TlBr<sub>2</sub>F [C2/m] | r2SCAN+rVV10 | Tl 6s orbital occupancy per atom 1.0 | centroid of the occupied Tl 6s PDOS (E<sub>VBM</sub> = 0) -5.49 eV | Tl 6p orbital occupancy per atom 0.8 | centroid of the occupied Tl 6p PDOS (E<sub>VBM</sub> = 0) -2.65 eV | Br 4p orbital occupancy per atom 5.2 | centroid of the occupied Br 4p PDOS (E<sub>VBM</sub> = 0) -1.27 eV
Ga<sub>2</sub>Th<sub>2</sub>Te [R-3m] | r2SCAN+rVV10 | interband part of Im ε(ω) at a photon energy of 0.5 eV 42 | interband part of Im ε(ω) at a photon energy of 0.75 eV 21 | interband part of Im ε(ω) at a photon energy of 1 eV 20 | interband part of Im ε(ω) at a photon energy of 1.25 eV 26 | interband part of Im ε(ω) at a photon energy of 1.5 eV 25 | interband part of Im ε(ω) at a photon energy of 2 eV 14
Ti<sub>4</sub>Bi<sub>2</sub>O<sub>11</sub> [C2/m], +2% biaxial strain parallel to (001) | PET-OMat-S (machine-learned potential) | lowest zone-center optical phonon frequency (negative if imaginary) -55.66 cm^-1
MnAgS<sub>2</sub> [P6<sub>3</sub>/mmc] | r²SCAN | electronic density of states at the Fermi level N(E<sub>F</sub>) 0.50 per eV per atom
IrCu<sub>2</sub>Ba<sub>2</sub>O<sub>6</sub>(0001) slab [R-3m], Ba termination above CuO<sub>3</sub> | r²SCAN | directionally averaged tensile surface stress 1.3 N/m
Ga<sub>4</sub>Pt<sub>4</sub>Ca<sub>3</sub> [I-43m] | r²SCAN | plasma frequency ω<sub>p</sub> 2.74 eV | rms Fermi velocity ⟨v_F²⟩^(1/2) 4.61 ×10⁵ m/s | resistivity–mean free path product (ρλ) 31.8 ×10⁻¹⁶ Ω m²
Te<sub>4</sub>As<sub>3</sub>PI<sub>4</sub> [P3m1], uniaxially strained by +2.4% along [1-100] | r2SCAN+D3(BJ) | lattice parameter a 8.166 Å | length of lattice vector c 6.695 Å | density 5.555 g/cc | average nearest-neighbor distance ⟨d<sub>NN</sub>⟩ 2.801 Å | shortest center-to-vertex distance in the P coordination polyhedron 2.636 Å | longest P bond length in the first coordination shell 2.659 Å
Ca5Pt2Ge [I4/mcm] | r²SCAN | real part of the dielectric function at 633 nm -1.6 | imaginary permittivity ε″ at 633 nm 16
epsilon-V<sub>4</sub>Ag<sub>2</sub>O<sub>11</sub>, hole self-trapping | r²SCAN | E<sub>trap</sub> 0.36 eV | E<sub>t</sub> − E<sub>v</sub> 0.84 eV | lattice distortion energy 0.48 eV | migration barrier 0.15 eV
InY<sub>3</sub>O<sub>6</sub> [R-3] | r²SCAN | average volume per atom 14.5 Å^3/atom
In2Ga2SeS3 [Pm] | r²SCAN | one-third of the trace of the high-frequency dielectric tensor 6.806 | direction-averaged n(0) 2.609
LiYbCu2P2 [P-3m1] | r²SCAN | highest spin moment in any atom-centred sphere 0.36 μ_B
ZrNb3Co8 [P3m1] | r²SCAN (remark: metallic, and in good metals electrons carry most of the heat) | B/G ratio 3.31 | longitudinal acoustic velocity 5.54 km s⁻¹ | speed of sound (transverse waves) 2.57 km s⁻¹ | average sound velocity 2.90 km s⁻¹ | Debye temp. 364 K | glass limit of κ<sub>lat</sub> 1.1 W m⁻¹ K⁻¹
AlPdSm [Pnma] | r²SCAN (remark: 4f levels left out) | theoretical bandgap energy 0.00 eV
In<sub>11</sub>Y<sub>3</sub> [Immm] | r²SCAN | interband part of Im ε(ω) at a photon energy of 0.5 eV 122 | interband part of Im ε(ω) at a photon energy of 0.75 eV 75 | interband part of Im ε(ω) at a photon energy of 1 eV 65 | interband part of Im ε(ω) at a photon energy of 1.25 eV 47 | interband part of Im ε(ω) at a photon energy of 1.5 eV 39 | interband part of Im ε(ω) at a photon energy of 2 eV 28
AlIr<sub>3</sub>Ti<sub>2</sub> [Cmmm] | r²SCAN | mean Bader effective charge Q<sub>B</sub> of Ti 1.57 e | mean Bader effective charge Q<sub>B</sub> of Ir -1.76 e | mean Bader effective charge Q<sub>B</sub> of Al 2.14 e